crystal, symmetry, functional, C_abs/V of a small sphere in water (400–700 nm) [μm²/μm³], C_abs/V of a small sphere in water (700–1350 nm) [μm²/μm³]
Pd4Ba2As3P, No. 115, DFT-r2SCAN, 29, 6.8
PtPdSr2N, No. 123, DFT-r2SCAN, 24, 4.2
TiAs2Te6, No. 12, r²SCAN+rVV10, 12, 5.1
KHg2F6, C2/m, r²SCAN+rVV10, 4.9, 19
Zn3Au3Mg, No. 148, DFT-r2SCAN, 13, 4.1
RhRu3Hf4, No. 139, DFT-r2SCAN, 12, 6.5
AgPd2Sr2, No. 15, DFT-r2SCAN, 26, 8.1
GaSc4Se2S, No. 10, DFT-r2SCAN, 23, 8.9
Al2In2IrCa, No. 51, DFT-r2SCAN, 9.6, 4.9
Ni2TiZr, No. 166, DFT-r2SCAN, 13, 4.8
Bi12Ir4Ca, No. 204, r²SCAN+rVV10, 11, 2.8
Zn16MgY2, No. 160, DFT-r2SCAN, 8.8, 4.1